formula & space group & theory & electron-phonon coupling λ in r2SCAN \\
\hline
platinum indium silicide Pt5InSi & No. 123 & linear response in r²SCAN & 0.30 \\